Crystal; Symmetry; Case; Method; Total magnetic moment per atom [μB/atom]
tetragonal Ca4Pt2FeNiN2; I4/mmm, tetragonal; (001)-plane biaxial strain: +0.8%; r2SCAN; 0.2